First-principles data

| formula | space group | theory | net moment [μB/formula unit] |
|---|---|---|---|
| Na₂Sr₃(O₂)₄ | No. 12 | DFT-HSE06 | 0.00 |